* Hf4NbWAl6 (No. 12): HISS volume of the unit cell 422.2 Å³, number of formula units Z 2, volume per atom 17.59 Å³